{"compound": "NaRaH3", "space_group": "Pm-3m", "method": "r2SCAN", "theoretical least direct gap with spin-orbit coupling [eV]": 3.32}